1. Nb2IrTe6 [C2/m]: r²SCAN+rVV10 computed band-gap energy 0.0 eV